Calculated properties

According to PBEsol, Pt2SSe (P-4m2) (-2% uniaxial strain along [110]) has a lowest optical phonon frequency at Γ (imaginary shown as negative) of 96.56 cm⁻¹.
According to PBEsol, ordered Mg2.5Cd0.5Pt2Au (I4/mmm) (at 15 GPa) has a lowest optical phonon frequency at Γ (imaginary shown as negative) of 76.70 cm⁻¹.
At the PBEsol level, CrB-type scandium monosilicide (ε_[010] = -1%, uniaxial) shows a lowest optical phonon frequency at Γ (imaginary shown as negative) of 190.6 cm⁻¹.
At the r²SCAN level, the Ba-La-Ni-Bi compound BaLaNi2Bi2 (P-3m1) shows a lowest optical phonon frequency at Γ (imaginary shown as negative) of 43.40 cm⁻¹.
According to SevenNet-l3i5 (machine-learned potential), ScV2B6 (scandium vanadium boride) (P6/mmm) has a lowest optical phonon frequency at Γ (imaginary shown as negative) of 214.6 cm⁻¹.
At the r²SCAN+D3(BJ) level, TiSn2S2Se4 (P3m1) shows a lowest optical phonon frequency at Γ (imaginary shown as negative) of 19.60 cm⁻¹.
At the MACE-MPA-0 (machine-learned potential) level, the Nb-Cr compound Nb3Cr (Immm) shows a lowest optical phonon frequency at Γ (imaginary shown as negative) of 131.9 cm⁻¹.
According to PBEsol, Al2Ga4N4SbP (Cm) has a lowest optical phonon frequency at Γ (imaginary shown as negative) of 87.31 cm⁻¹.
At the r²SCAN level, HgAu2SiSSe3 (Cm) shows a lowest optical phonon frequency at Γ (imaginary shown as negative) of 17.45 cm⁻¹.
According to PBEsol, ordered In0.25Ga0.75P0.5Sb0.5 (P-4m2) has a lowest optical phonon frequency at Γ (imaginary shown as negative) of 47.16 cm⁻¹.
At the r²SCAN+D3(BJ) level, TeCl3 (Cm) shows a lowest optical phonon frequency at Γ (imaginary shown as negative) of 42.95 cm⁻¹.
According to PET-OMAD-S (machine-learned potential), Hf3NbN4 (hafnium niobium nitride) (I4/mmm) has a lowest optical phonon frequency at Γ (imaginary shown as negative) of -44.75 cm⁻¹.
At the HSE06 level, the Ir-Pt compound IrPt2 (Immm) shows a lowest optical phonon frequency at Γ (imaginary shown as negative) of 108.9 cm⁻¹.
At the PBEsol level, SrNi2Al (R-3m) shows a lowest optical phonon frequency at Γ (imaginary shown as negative) of 79.62 cm⁻¹, a 300 K lattice-scattering resistivity in the basal plane of 8.699 uOhm cm, a 300 K lattice-scattering resistivity along c of 61.05 uOhm cm, a total EPC strength λ of 0.241 and a conduction-electron mean free path at room temperature of 10.39 nm.
According to PET-OMat-S (machine-learned potential), the Ti-Ni-Cu-Al compound Ti3Ni2Cu2Al (Pmm2) has a lowest optical phonon frequency at Γ (imaginary shown as negative) of 49.04 cm⁻¹.
At the PBEsol level, Zn3Mg3S2Se4 (Cm) (fixed Cd3Zn3S2Se4 cell) shows a lowest optical phonon frequency at Γ (imaginary shown as negative) of 53.04 cm⁻¹, a ⟨ε_∞⟩ of 5.657 and a static refractive index n(0) averaged over directions of 2.378.
According to PBEsol, the Hf-Au-Mg compound HfAuMg2 (F-43m) has a lowest optical phonon frequency at Γ (imaginary shown as negative) of 91.44 cm⁻¹.
According to SevenNet-l3i5 (machine-learned potential), the Ru-Ni-Ag compound Ru2Ni3Ag3 (Pmm2) has a lowest optical phonon frequency at Γ (imaginary shown as negative) of 48.38 cm⁻¹.
According to PET-OMAD-S (machine-learned potential), Al2InP2Sb (I-4m2) has a lowest optical phonon frequency at Γ (imaginary shown as negative) of 68.29 cm⁻¹.
At the PBEsol level, Ba2GaNbO6 (barium gallium niobium oxide) (Fm-3m) shows a lowest optical phonon frequency at Γ (imaginary shown as negative) of 124.9 cm⁻¹, a ⟨ε_∞⟩ of 5.139, a static refractive index n(0) averaged over directions of 2.267 and a signed birefringence (n_ε − n_ω) of 0.000.
According to r²SCAN, MgVCl6 (magnesium vanadium chloride) (R-3) (fixed MgCrCl6 cell) (remark: doubtful: the run may have ended in a false, metastable or unconverged electronic or spin state) has a lowest optical phonon frequency at Γ (imaginary shown as negative) of -303.7 cm⁻¹.
At the r²SCAN level, KInTe (potassium indium telluride) (Cmcm) shows a lowest optical phonon frequency at Γ (imaginary shown as negative) of 38.77 cm⁻¹.
According to PBEsol, Ca2Sr2AsS2Cl (Imm2) has a lowest optical phonon frequency at Γ (imaginary shown as negative) of 82.43 cm⁻¹.
According to r²SCAN, Be2PbZnTe4 (beryllium lead zinc telluride) (P3m1) (fixed Be2HgZnTe4 cell) has a lowest optical phonon frequency at Γ (imaginary shown as negative) of -29.14 cm⁻¹.